Sr4Pt3Cu [Pmm2] was studied in r2SCAN meta-GGA, where its electrons per atom (filled shells, Pt 5d) equals 9.5, its band centre from the Fermi level (filled shells, Pt 5d) equals -2.64 eV, its electrons per atom (filled shells, Cu 3d) equals 9.9 and its band centre from the Fermi level (filled shells, Cu 3d) equals -2.80 eV.
Within r2SCAN meta-GGA, Ca$_{3}$Al [Cmcm, #63] is found to have a plasma frequency of 3.12 eV, a rms Fermi velocity of 5.11 ×10⁵ m/s, a resistivity times mean free path of 28.0 ×10⁻¹⁶ Ω m², a lowest plasma frequency of 1.94 eV, a highest plasma frequency of 4.02 eV and a resistivity times mean free path along best axis of 19.0 ×10⁻¹⁶ Ω m².
Hf substituting for Ti (site 3 of 3) in Ti5RhPd4 [P4/mmm] (1 in 20) was studied in r2SCAN meta-GGA, where its lattice constant a equals 2.857 Å, its lattice constant c equals 18.81 Å, its mean distance from the doped site to its 12 nearest neighbours equals 2.814 Å and its change in volume per atom equals 0.865 %.
rocksalt indium monotelluride was studied in r2SCAN+rVV10, where its band centre from the Fermi level (filled shells, Te 5p) equals -3.36 eV.
AgAlP$_{2}$Se$_{6}$ [C2, #5] was studied in r2SCAN+rVV10, where its energy above hull equals 0.0 meV/atom, its cohesive energy equals 3.40 eV/atom and its density equals 4.73 g/cm³.
Within r2SCAN meta-GGA, Zn5SeS4 [I-4] (temperature: 300) is found to have a lattice thermal conductivity in its best direction at 300 K by the Boltzmann equation in r2SCAN of 24.07 W/(m K), a mean lattice thermal conductivity with one isotope of each element at 300 K by the Boltzmann equation in r2SCAN of 25.28 W/(m K), a share of the heat-carrying phonons' scattering that is by four-phonon collisions at 300 K by the Boltzmann equation in r2SCAN of 15.3 %, a free path beyond which half of the heat is carried at 300 K by the Boltzmann equation in r2SCAN of 270.4 nm, a lattice thermal conductivity along a at 300 K by the Boltzmann equation in r2SCAN of 24.07 W/(m K) and a lattice thermal conductivity along b at 300 K by the Boltzmann equation in r2SCAN of 24.07 W/(m K).
TiTcO4 [P2/c] was studied in r2SCAN+U, where its bulk modulus equals 232 GPa.
Ge4SiSe6 [Cc] was studied in r2SCAN+rVV10 (remark: elastically unstable), where its elastic constant (C44) equals 11.3 GPa, its elastic constant (C55) equals 7.5 GPa, its elastic constant (C66) equals -0.6 GPa, its elastic constant (C15) equals 3.4 GPa, its elastic constant (C25) equals 3.9 GPa and its elastic constant (C35) equals 7.8 GPa.
PdInSb [Fmmm, #69] (on the lattice of AgInSb) was studied in DFT (PBEsol), where its density of states within about 0.2 eV of the Fermi level equals 0.440 states/eV per atom, its Drude plasma energy (mean over directions) equals 5.624 eV and its resistivity times mean free path, ρλ (mean over directions) equals 12.86 10⁻¹⁶ Ω m².
Ca2FeSbO6 [I4/m] was studied in r2SCAN+U, where its density equals 5.00 g/cm³.
Within r2SCAN meta-GGA, Ta2MnFe3 [R-3m] is found to have a unscreened plasma energy of free electrons of 3.56 eV, a lowest plasmon of 20.57 eV, a sunlight absorbed by an opaque piece of 39 %, a daylight through a 10 nm film of 14 %, a width of hyperbolic range of 0.00 eV and a mean interband ε2 from 800 to 2500 nm of 40.
CmCuZnP$_{2}$ [P3m1, #156] was studied in r2SCAN meta-GGA, where its plasma frequency equals 0.90 eV, its rms Fermi velocity equals 3.94 ×10⁵ m/s, its resistivity times mean free path equals 255 ×10⁻¹⁶ Ω m², its lowest plasma frequency equals 0.87 eV, its highest plasma frequency equals 0.91 eV and its resistivity times mean free path along best axis equals 251 ×10⁻¹⁶ Ω m².
Within r2SCAN meta-GGA, the (001) facet of La$_{2}$CuS$_{4}$ [P2$_{1}$/c, #14] (top layer S, then La) is found to have a tensile surface stress averaged over directions of 0.2 N/m.
Bi$_{2}$ZnCrO$_{6}$ [Cm, #8] was studied in r2SCAN+U, where its gap slope with pressure equals -1.4 meV/GPa, its computed gap slope with log volume equals 0.12 eV, its computed least direct gap slope with log volume equals 0.64 eV, its log moment slope with log volume equals 0.13 and its hydrostatic bulk modulus equals 87.0 GPa.
Within r2SCAN meta-GGA, Cs$_{3}$GdV$_{2}$O$_{8}$ [P$\bar{3}$m1, #164] is found to have an energy above hull of 0.0 meV/atom, a cohesive energy of 5.50 eV/atom and a density of 4.80 g/cm³.
Within HSE06 hybrid DFT, Li$_{3}$GdSb$_{2}$ [P$\bar{3}$m1, #164] is found to have a computed least direct gap of 0.57 eV.